- AlSrO₃ in Pm3̄m: HSE06 unit cell volume (5 atoms) 54.55 Å³
- Zr₂Y₂O₇ pyrochlore: PBE cell volume 1173 Å³, number of atoms in the cell 88, volume per atom 13.33 Å³
- MoZr₂Ge₂ in P4/mbm: SG4 unit cell volume (10 atoms) 174.5 Å³
- AlZnZr₂ in Pmmm: r2SCAN unit cell volume 75.13 Å³, number of atoms in the cell 4
- CoRuZr₄ in I422: PET-OMat-S (machine-learned potential) unit cell volume 232.9 Å³, number of formula units Z 2, volume per atom 19.41 Å³
- V₄Mn₃CaO₁₂ in Im3̄: r2SCAN unit cell volume 400.8 Å³, number of atoms in the cell 40
- U₃P₂S in P3̄m1: r2SCAN unit cell volume 136.6 Å³, number of atoms in the cell 6, volume per atom 22.77 Å³
- YScSb2O8 in I-4m2: HISS unit cell volume 326.6 Å³, number of formula units Z 2
- AgCo3Al4 in P4/mmm: r2SCAN cell volume V (Z = 1) 99.76 Å³
- CuPt-ordered GaInP₂ in R3m: GFN1-xTB (tight binding) cell volume V (hexagonal axes) 289.3 Å³, number of atoms in the cell 12, volume per atom 24.11 Å³
- Al₂CuPt₂CrTi₂ in P4̄m2: r2SCAN unit cell volume 112.8 Å³, number of atoms in the cell 8
- Cd5Se4S in F222: PBE unit-cell volume 1161 Å³, number of formula units Z 4